According to r2SCAN+rVV10 with HSE06 band edges, magnesium substituting for indium in Ca3In2As4 (#58) (in the growth that favours it most) has a defect formation energy at mid-gap of 0.04 eV. At the DFT-HSE06 level, MgCd2Te3 (#36) (-2.25% uniaxial strain along [001]) shows a calculated bandgap energy of 2.14 eV. According to MACE-MPA-0 (machine-learned potential), CuSbTe3 (Cmc21) (remark: without LO-TO splitting) has a top zone-centre optical mode of 164 cm⁻¹. At the DFT-r2SCAN level, Ca3Pd2Ga2 (#57) shows a C44 of 35.8 GPa, a C55 of 36.8 GPa and a C66 of 21.4 GPa.